Computed values

1. BaMg3TiN4 (Cm): r2SCAN meta-GGA convex hull distance ΔE_hull 0.0 meV/atom, energy of cohesion 4.65 eV atom⁻¹, density ρ 4.16 g/cm^3
2. K3VBr6 (R-3c): r2SCAN+U+rVV10 convex hull distance ΔE_hull 0.0 meV/atom, density ρ 3.37 g/cm^3
3. CuAu3F9 (C222_1): r2SCAN meta-GGA convex hull distance ΔE_hull 65 meV/atom, energy of cohesion 2.91 eV atom⁻¹, density ρ 7.21 g/cm^3, energy of formation including the spin-orbit interaction -1.230 eV atom⁻¹
4. KCuHgCl5 (C2/c): r2SCAN+U+rVV10 convex hull distance ΔE_hull 70 meV/atom, density ρ 3.79 g/cm^3, energy of formation including the spin-orbit interaction -1.078 eV atom⁻¹
5. CoHfF6 (R-3m): r2SCAN+U convex hull distance ΔE_hull 19 meV/atom, density ρ 4.46 g/cm^3, energy of formation including the spin-orbit interaction -3.423 eV atom⁻¹
6. C11H15BO3 (P-1): r2SCAN+rVV10 convex hull distance ΔE_hull 143 meV/atom, energy of cohesion 4.86 eV atom⁻¹, density ρ 1.31 g/cm^3
7. Ba(H2PO2)2 (Ccce): r2SCAN+rVV10 convex hull distance ΔE_hull 53 meV/atom, energy of cohesion 4.38 eV atom⁻¹, density ρ 3.07 g/cm^3; vs observed: Ba(H2PO2)2 (phase not stated): density = 2.9 g/cm³ (powder)
8. VBO4 (P-1): r2SCAN meta-GGA convex hull distance ΔE_hull 47 meV/atom, energy of cohesion 6.16 eV atom⁻¹, density ρ 2.94 g/cm^3
9. Sn2VF8 (C2/m): r2SCAN+U+rVV10 convex hull distance ΔE_hull 101 meV/atom, density ρ 4.42 g/cm^3, energy of formation including the spin-orbit interaction -2.681 eV atom⁻¹
10. La2CuMnO6 (C2/m): r2SCAN+U convex hull distance ΔE_hull 0.0 meV/atom, density ρ 6.92 g/cm^3
11. Na4In3GaO8 (R-3m): r2SCAN meta-GGA convex hull distance ΔE_hull 28 meV/atom, energy of cohesion 4.21 eV atom⁻¹, density ρ 5.56 g/cm^3
12. C22H12Cl2 (P2_1/c): r2SCAN+rVV10 convex hull distance ΔE_hull 174 meV/atom, energy of cohesion 5.55 eV atom⁻¹, density ρ 1.58 g/cm^3
13. SrCdGeCl6 (P42nm): r2SCAN+rVV10 convex hull distance ΔE_hull 78 meV/atom, energy of cohesion 3.39 eV atom⁻¹, density ρ 3.22 g/cm^3
14. RaPb2S3 (Immm): r2SCAN+rVV10 convex hull distance ΔE_hull 27 meV/atom, energy of cohesion 4.04 eV atom⁻¹, density ρ 6.96 g/cm^3, energy of formation including the spin-orbit interaction -1.101 eV atom⁻¹
15. double perovskite Ba2GdRuO6: r2SCAN meta-GGA convex hull distance ΔE_hull 0.0 meV/atom, energy of cohesion 5.85 eV atom⁻¹, density ρ 7.02 g/cm^3
16. orthorhombic CsCaI3: r2SCAN+rVV10 convex hull distance ΔE_hull 15 meV/atom, energy of cohesion 3.31 eV atom⁻¹, density ρ 4.13 g/cm^3, energy of formation including the spin-orbit interaction -1.827 eV atom⁻¹; vs observed: density = 4.1 g/cm³ (single crystal)
17. PmCrWO6 (P-31c): r2SCAN+U (remark: 4f levels left out) convex hull distance ΔE_hull 18 meV/atom, density ρ 6.89 g/cm^3, total moment (4f moments not included) 3 μB per formula unit
18. Rb3MgCd2F9 (P-3m1): r2SCAN meta-GGA convex hull distance ΔE_hull 1 meV/atom, energy of cohesion 3.93 eV atom⁻¹, density ρ 4.76 g/cm^3
19. Li4Sm3TbTe8 (R-3m): r2SCAN+rVV10 (remark: 4f levels left out) convex hull distance ΔE_hull 0.0 meV/atom, density ρ 5.90 g/cm^3, energy of formation including the spin-orbit interaction -1.517 eV atom⁻¹
20. C16H12BrFO2S (P-1): r2SCAN+rVV10 convex hull distance ΔE_hull 252 meV/atom, energy of cohesion 5.06 eV atom⁻¹, density ρ 1.73 g/cm^3
21. Fr2PaBr6 (Fm-3m): r2SCAN+rVV10 convex hull distance ΔE_hull 0.0 meV/atom, density ρ 5.57 g/cm^3, energy of formation including the spin-orbit interaction -1.939 eV atom⁻¹
22. Co4Ta2O9 (P-3c1): r2SCAN+U convex hull distance ΔE_hull 3 meV/atom, density ρ 7.50 g/cm^3, energy of formation including the spin-orbit interaction -2.178 eV atom⁻¹
23. Cs2Gd2SeS3 (P3m1): r2SCAN+rVV10 convex hull distance ΔE_hull 3 meV/atom, energy of cohesion 4.86 eV atom⁻¹, density ρ 5.23 g/cm^3
24. Cs2KLuCl6 (Fm-3m): r2SCAN+rVV10 convex hull distance ΔE_hull 6 meV/atom, energy of cohesion 4.02 eV atom⁻¹, density ρ 3.48 g/cm^3